r²SCAN predicts that Ba<sub>3</sub>SrF<sub>8</sub> (I4/mmm) has a compression modulus of 64 GPa.
MACE-MPA-0 (machine-learned potential) gives HfNi<sub>2</sub>P<sub>2</sub> (I4/mmm) a compression modulus of 188 GPa.
r²SCAN predicts that Ce2Ni7P4 (Pmn21) has a compression modulus of 150 GPa.
r²SCAN gives SmPdHg (P-62m) a compression modulus of 93 GPa.
r²SCAN predicts that Y<sub>8</sub>C<sub>3</sub>OS<sub>4</sub> (R-3m) has a compression modulus of 113 GPa.
r2SCAN+U gives pyrochlore Tm<sub>2</sub>V<sub>2</sub>O<sub>7</sub> a compression modulus of 220 GPa.
r²SCAN predicts that La<sub>2</sub>Pd<sub>6</sub>Ge (C2/m) has a compression modulus of 122 GPa.
r2SCAN+rVV10 gives C5H11CoNO7S (P21, No. 4) a compression modulus of 27 GPa.
r²SCAN gives Y6CN2S3 (C2/m) a compression modulus of 121 GPa.
r²SCAN gives ZrPd<sub>2</sub>Cu (I4/mmm) a compression modulus of 172 GPa.
GGA-PBEsol predicts that Ti<sub>2</sub>NiCd<sub>5</sub> (I4/mmm) has a compression modulus of 103 GPa.
r²SCAN gives Tm<sub>2</sub>NpO<sub>6</sub> (P4<sub>2</sub>/mnm) a compression modulus of 165 GPa.
GGA-PBEsol gives NaAg<sub>6</sub>Sn<sub>2</sub> (P4/mmm) a compression modulus of 59 GPa.
r²SCAN predicts that Mg<sub>4</sub>N<sub>2</sub>S (Cmcm) has a compression modulus of 103 GPa.
r²SCAN gives GdAu3O6 (P-1) a compression modulus of 109 GPa.
r²SCAN gives Nb<sub>2</sub>VC<sub>2</sub> (C2/m) a compression modulus of 235 GPa.
r2SCAN+rVV10 gives Ba<sub>2</sub>GeSe<sub>4</sub> (P2<sub>1</sub>/m) a compression modulus of 31 GPa.
r²SCAN gives CsLuHf2O6 (Pmm2) a compression modulus of 46 GPa.
GGA-PBEsol gives Ga<sub>3</sub>Al<sub>3</sub>B<sub>2</sub>Sb<sub>8</sub> (R3m) a compression modulus of 59 GPa.
r2SCAN+U+rVV10 gives Ni2Ge(BO3)2 (R-3) a compression modulus of 138 GPa.
r2SCAN+rVV10 predicts that Ba3Al2Te6 (C2/c) has a compression modulus of 26 GPa.
r²SCAN gives Zr3TiRu4 (Pmmm) a compression modulus of 198 GPa.
r²SCAN gives HfZrTiIn (P4/nmm) a compression modulus of 97 GPa.
r2SCAN+D4 predicts that delta-Sb<sub>2</sub>Te has a compression modulus of 33 GPa.
r²SCAN gives MnAl (Pmma) a compression modulus of 89 GPa.
r2SCAN+rVV10 gives In<sub>8</sub>SbAs<sub>7</sub> (F-43m) a compression modulus of 58 GPa.
r2SCAN+rVV10 gives tetragonal TlInSe2 (I4/mcm) a compression modulus of 32 GPa.
r²SCAN predicts that WRuB (C2/m) has a compression modulus of 337 GPa.
r²SCAN predicts that Sc<sub>4</sub>SnS<sub>2</sub> (Cmcm) has a compression modulus of 89 GPa.
r²SCAN predicts that Fe<sub>11</sub>Ge<sub>5</sub> (P4/mmm) has a compression modulus of 152 GPa.
r²SCAN predicts that ZrMoFe4 (F-43m) has a compression modulus of 160 GPa.
r²SCAN predicts that CrPd<sub>9</sub>Sn<sub>2</sub> (P4/mmm) has a compression modulus of 166 GPa.